TiCrGaC [P-6m2] | r2SCAN | C_abs/V of a small sphere in water (400–700 nm) 13 μm²/μm³ | C_abs/V of a small sphere in water (700–1350 nm) 4.5 μm²/μm³
Cu2In2Se3S [C2] | r2SCAN | stiffness matrix element C11 95.4 GPa | stiffness matrix element C12 54.3 GPa | stiffness matrix element C13 42.0 GPa | stiffness matrix element C22 82.6 GPa | stiffness matrix element C23 54.5 GPa | stiffness matrix element C33 97.5 GPa
In2UI8 [C2/m] | r²SCAN+rVV10 | average Bader charge of In 0.83 e | average Bader charge of U 1.98 e | average Bader charge of I -0.46 e
Mg3Sb2 [P-3m1], at 300 K | r²SCAN+rVV10 | a-axis lattice thermal conductivity of a single 100 nm grain 1.3 W/mK | b-axis κph within one 100 nm crystallite 1.3 W/mK | lattice contribution to the thermal conductivity along c within one grain of size 100 nm 1.2 W/mK
NbMnRu2 [P4/mmm], Ru-99 Mossbauer data | r2SCAN | chemical isomer shift of Ru relative to ruthenium metal -0.10 mm/s | Ru quadrupole coupling constant -0.41 mm/s | zz component of the Ru electric-field-gradient tensor in its principal axis system -5.32 ×10²¹ V/m² | Ru-site field-gradient asymmetry parameter 0.08
PbAsO2F [Cmcm] | r2SCAN | m*h,b 0.44 m0 | mh* (∥ c) 4.4 m0 | hole effective mass along a 5.3 m0
MgLaInSiO6 [I-4] | r2SCAN | volume 10.5 Å³/atom
Sr13Si14O [C2/m] | r2SCAN | resistivity–mean free path product along the worst axis 109 ×10⁻¹⁶ Ω m²